| Crystal | Space group | Method | Result |
|---|---|---|---|
| Cd4PbS3Te2 | Cm | MACE-MPA-0 (machine-learned potential) | volume of the unit cell 632.5 Å³; number of atoms in the cell 20 |
| La3Fe | Pnma | DFT-r2SCAN | volume of the unit cell (16 atoms) 492.8 Å³ |
| rhombohedral Ti₄WC₅ | R3̄m | DFT-PBE | volume of the unit cell (hexagonal axes) 306.4 Å³; number of formula units Z 3; volume per atom 10.21 Å³ |
| monoclinic AlScGe₂O₇ | C2 | DFT-r2SCAN | volume of the unit cell 249.4 Å³; number of atoms in the cell 22 |
| hexagonal KAuTe | P6₃/mmc | DFT-PBEsol | volume of the unit cell 184.2 Å³; number of formula units Z 2 |
| rhombohedral YSc₂In₂N₅ | R3m | DFT-PBE | volume of the unit cell (hexagonal axes) 382.2 Å³; number of formula units Z 3 |
| rhombohedral In₂Zr₈N₉ | R3̄m | DFT-r2SCAN | volume of the unit cell (hexagonal axes, 57 atoms) 778.6 Å³ |
| Rb2In2HfO6 | C2/m | DFT-r2SCAN | volume of the unit cell 364.8 Å³; number of atoms in the cell 22 |
| rhombohedral KBe₆IBr₁₂ | R3̄ | r²SCAN+rVV10 | volume of the unit cell (hexagonal axes, 60 atoms) 1684 Å³ |
| FrMgF3 | Pm-3m | DFT-r2SCAN | volume of the unit cell (5 atoms) 77.40 Å³ |
| tetragonal Ta₃In | P4/nmm | DFT-r2SCAN | volume of the unit cell (8 atoms) 154.6 Å³ |
| monoclinic Na₂PuO₃ | C2/c | r²SCAN+U | volume of the unit cell 673.0 Å³; number of formula units Z 8 |